Simulation summary

K3PdC2 (space group Pmmm) was studied in GGA-PBEsol, where its crystallographic density Dx equals 2.13 g/cm3 and its D(EF) equals 0.26 per eV per atom. Within r²SCAN, PPd₃Sr (space group No. 129) is found to have a reaction exothermicity with solid sulfur of 2.73 eV atom⁻¹. Within GGA-PBEsol, CSi (space group No. 156) (-2% [11̄00] uniaxial strain) is found to have a total energy per atom referenced to zero strain of 6.127 meV/atom and an applied uniaxial stress (σ > 0 for tension) of -9.087 GPa. huebnerite MnO₄W was studied in r²SCAN, where its calculated minimum direct band gap equals 1.73 eV. Ac2CCl2 (space group R-3m) was studied in HSE, where its calculated bandgap energy equals 1.0 eV. C₃Mo₂Tm₂ (space group No. 12) was studied in r²SCAN, where its crystallographic density Dx equals 9.37 g/cm3, its energy relative to the most stable decomposition products equals 36 meV/atom and its D(EF) equals 0.33 per eV per atom. ordered In₀.₅Ga₀.₅N (space group No. 160) (+3% [0001] uniaxial strain) was studied in MACE-MPA-0 (machine-learned potential), where its total energy per atom referenced to zero strain equals 9.290 meV/atom and its applied uniaxial stress (σ > 0 for tension) equals 7.311 GPa. Within PET-MAD-S 1.6 (machine-learned potential), CaRbSb (space group No. 129) is found to have a directionally averaged lattice thermal conductivity κL at 300 K of 1.863 W/mK, an in-plane (⊥ c) lattice thermal conductivity at 300 K of 2.157 W/mK, a lattice thermal conductivity parallel to c (300 K) of 1.275 W/mK and an average lattice thermal conductivity of the isotopically pure crystal at 300 K of 1.888 W/mK. Within r2SCAN+rVV10, Fe₂Mn₅S₈ (space group No. 5) is found to have a max. atomic moment of 4.09 Bohr magnetons, a μ_0M_s of 0.19 T and a min(E_non-FM) − EFM of -368.4 meV per magnetic atom. Within HSE, KPS₄Zn (space group No. 82) is found to have a calculated bandgap energy of 3.7 eV. Within vdW-DF-cx, Br₂F₄PbSn₂ (space group No. 12) is found to have a net magnetic moment μ of 0.0 Bohr magnetons per atom. ClNSn (space group No. 59) was studied in r2SCAN, averaged at 300 K, where its avg. mh* equals 1.07 m₀.